Computed values

- rhombohedral GaTe (R3̄m): HSE06+D3(BJ) conventional cell volume (hexagonal axes, 12 atoms) 346.2 Å³
- rhombohedral PbGe₇ (R3): DFT (r2SCAN) volume of the unit cell (hexagonal axes) 551.2 Å³, number of formula units Z 3